{"compound": "GaYScN3", "space_group": "P3m1, No. 156", "method": "DFT-PBEsol", "min. optical phonon freq. at Γ (imag. as negative) [1/cm]": 93.54, "average high-frequency dielectric constant": 9.818, "mean linear expansion coefficient α at 300 K [ppm/K]": 10.69, "linear thermal expansion coefficient perpendicular to the c axis at 300 K [ppm/K]": 10.45, "c-axis coefficient of thermal expansion (CTE) at 300 K [ppm/K]": 11.15, "overall Grueneisen parameter (T = 300 K)": 2.180}
{"compound": "InGaSSe", "space_group": "P-6m2", "system": "-3% uniaxial strain along [0001]", "method": "PBE+D3(BJ)", "min. optical phonon freq. at Γ (imag. as negative) [1/cm]": 25.46}
{"compound": "AlBAs2", "space_group": "P-4m2, No. 115", "system": "at 4 GPa", "method": "DFT-PBEsol", "min. optical phonon freq. at Γ (imag. as negative) [1/cm]": 109.3, "average lattice thermal conductivity at 300 K [W/(m K)]": 82.06, "κL (⊥ c, 300 K) [W/(m K)]": 90.76, "c-axis κ_lat at 300 K [W/(m K)]": 64.66, "Tr(κL)/3 at 300 K with zero isotopic mass variance [W/(m K)]": 83.14}
{"compound": "tetragonal Ni2BaAs2", "method": "PET-OMat-S (machine-learned potential)", "min. optical phonon freq. at Γ (imag. as negative) [1/cm]": -49.40}
{"compound": "NaSbF6", "space_group": "Fm-3m, No. 225", "system": "-1.5% uniaxial strain along [111]", "method": "DFT-PBEsol", "min. optical phonon freq. at Γ (imag. as negative) [1/cm]": -37.54}
{"compound": "MoZr2C", "space_group": "P63/mmc, No. 194", "method": "DFT-r2SCAN", "min. optical phonon freq. at Γ (imag. as negative) [1/cm]": -73.01}
{"compound": "Cu2ZnO3", "space_group": "P-3m1", "method": "SevenNet-l3i5 (machine-learned potential)", "min. optical phonon freq. at Γ (imag. as negative) [1/cm]": -177.4}
{"compound": "Ir2BaP2", "space_group": "I4/mmm, No. 139", "method": "PET-OMAD-S (machine-learned potential)", "min. optical phonon freq. at Γ (imag. as negative) [1/cm]": 81.52}
{"compound": "PtRhRu2", "space_group": "P4mm, No. 99", "method": "PET-MAD-S 1.6 (machine-learned potential)", "min. optical phonon freq. at Γ (imag. as negative) [1/cm]": 104.0}
{"compound": "β-Sn", "system": "+2.4% biaxial strain in the (001) plane, other dimensions held", "measured": "unstrained Sn (I41/amd): electron–phonon coupling constant 0.6 (by McMillan's formula); unstrained Sn (tetragonal, I41/amd): resistivity 13.3 μΩ cm (along c, 298 K); unstrained Sn (β, I41/amd): resistivity 9.9 μΩ cm (single crystal, in the basal plane, 298 K)", "method": "DFT-PBEsol", "min. optical phonon freq. at Γ (imag. as negative) [1/cm]": 39.31, "phonon resistivity ρph perpendicular to c at T = 300 K [uOhm cm]": 10.67, "c-axis resistivity due to electron-phonon scattering at 300 K [uOhm cm]": 16.24, "λe-ph": 0.894, "electronic MFP λe (T = 300 K) [nm]": 7.429}
{"compound": "Cu3Au-type Ir3Hf", "method": "DFT-PBE", "min. optical phonon freq. at Γ (imag. as negative) [1/cm]": 128.1}
{"compound": "MoVC", "space_group": "I-4m2, No. 119", "method": "DFT-PBEsol", "min. optical phonon freq. at Γ (imag. as negative) [1/cm]": 155.8, "phonon resistivity ρph perpendicular to c at T = 300 K [uOhm cm]": 33.52, "c-axis resistivity due to electron-phonon scattering at 300 K [uOhm cm]": 115.6, "λe-ph": 0.552, "electronic MFP λe (T = 300 K) [nm]": 2.891}